DFT results

With DFT-r2SCAN, we obtain for Sr2AgIn3Ga4 [P-4m2] a real part of the dielectric constant at a wavelength of 633 nm of 1.4 and a dielectric loss factor ε″ at 633 nm wavelength of 22.

Calculations on YNi6Ga4 [P-6m2] with DFT-r2SCAN yield a real part of the dielectric constant at a wavelength of 633 nm of -7.2 and a dielectric loss factor ε″ at 633 nm wavelength of 18.

Calculations on VW2Mo [F-43m] with DFT-r2SCAN yield a real part of the dielectric constant at a wavelength of 633 nm of -1.5 and a dielectric loss factor ε″ at 633 nm wavelength of 26.

With DFT-r2SCAN, we obtain for SrPd4Cu2Ga [R-3m] a real part of the dielectric constant at a wavelength of 633 nm of -6.0 and a dielectric loss factor ε″ at 633 nm wavelength of 13.

Calculations on Rh3Te4 [C2/m] with DFT-r2SCAN yield a real part of the dielectric constant at a wavelength of 633 nm of -2.0 and a dielectric loss factor ε″ at 633 nm wavelength of 18.

Calculations on Y6TeSe5 [C2/m] with r2SCAN+rVV10 yield a real part of the dielectric constant at a wavelength of 633 nm of -5.4 and a dielectric loss factor ε″ at 633 nm wavelength of 3.8.

Calculations on TiPt2Cu [I4/mmm] with DFT-r2SCAN yield a real part of the dielectric constant at a wavelength of 633 nm of 13 and a dielectric loss factor ε″ at 633 nm wavelength of 30.

Calculations on Tl8HgS4 [R-3m] with r2SCAN+rVV10 yield a real part of the dielectric constant at a wavelength of 633 nm of 11 and a dielectric loss factor ε″ at 633 nm wavelength of 13.

Calculations on SrPdAu [Imma] with DFT-r2SCAN yield a real part of the dielectric constant at a wavelength of 633 nm of -6.0 and a dielectric loss factor ε″ at 633 nm wavelength of 19.

Calculations on PdBiSb [P2_13] with DFT-r2SCAN yield a real part of the dielectric constant at a wavelength of 633 nm of -9.5 and a dielectric loss factor ε″ at 633 nm wavelength of 32.

With DFT-r2SCAN, we obtain for Ca3Cu2Zn4 [C2/m] a real part of the dielectric constant at a wavelength of 633 nm of -14 and a dielectric loss factor ε″ at 633 nm wavelength of 12.

With r2SCAN+rVV10, we obtain for Nb2Se [P4/nmm] a real part of the dielectric constant at a wavelength of 633 nm of 0.75 and a dielectric loss factor ε″ at 633 nm wavelength of 19.

With DFT-r2SCAN, we obtain for Hf2ZrIr2In3 [Amm2] a real part of the dielectric constant at a wavelength of 633 nm of 2.6 and a dielectric loss factor ε″ at 633 nm wavelength of 27.

Calculations on ScRhIrGa [Pmmm] with DFT-r2SCAN yield a real part of the dielectric constant at a wavelength of 633 nm of 5.6 and a dielectric loss factor ε″ at 633 nm wavelength of 19.

Calculations on LaYTe2 [R-3m] with r2SCAN+rVV10 yield a real part of the dielectric constant at a wavelength of 633 nm of -1.4 and a dielectric loss factor ε″ at 633 nm wavelength of 3.8.

With DFT-r2SCAN, we obtain for HoRh2Si2 [I4/mmm] a real part of the dielectric constant at a wavelength of 633 nm of -2.6 and a dielectric loss factor ε″ at 633 nm wavelength of 18.

Calculations on Ca2ZrRh3 [Cmmm] with DFT-r2SCAN yield a real part of the dielectric constant at a wavelength of 633 nm of -4.6 and a dielectric loss factor ε″ at 633 nm wavelength of 12.

Calculations on V4W3Mo [Pmmm] with DFT-r2SCAN yield a real part of the dielectric constant at a wavelength of 633 nm of 0.94 and a dielectric loss factor ε″ at 633 nm wavelength of 26.

Calculations on Ti4MnCo5 [P4/mmm] with DFT-r2SCAN yield a real part of the dielectric constant at a wavelength of 633 nm of 15 and a dielectric loss factor ε″ at 633 nm wavelength of 21.

Calculations on BaCa2Ga2 [I4/mmm] with DFT-r2SCAN yield a real part of the dielectric constant at a wavelength of 633 nm of -6.7 and a dielectric loss factor ε″ at 633 nm wavelength of 15.